DFT results

With HSE06, we obtain for orthorhombic CrCaSrF7 (Pnma) a calculated VBM–CBM gap of 5.94 eV. Calculations on hexagonal HgMg3O4 (P-6m2) with rSCAN yield a calculated VBM–CBM gap of 0.29 eV. With r2SCAN, we obtain for monoclinic GdKP4O12 (C2/c) a calculated VBM–CBM gap of 5.10 eV. Calculations on monoclinic AlAsO4 (P2_1) (constrained to the AlPO4 lattice) with HISS+SOC yield a calculated VBM–CBM gap of 7.64 eV. Calculations on monoclinic Ti3FeNaO8 (Cm) with r2SCAN+U yield a calculated VBM–CBM gap of 2.92 eV. With HSE06, we obtain for rhombohedral GdK3I3Cl3 (R3) a calculated VBM–CBM gap of 4.69 eV. Calculations on tetragonal NiLiRb2F6 (I4/mmm) with HSE06 yield a calculated VBM–CBM gap of 3.06 eV. With HSE06, we obtain for cubic SnRu (Pm-3m) a calculated VBM–CBM gap of 0.00 eV.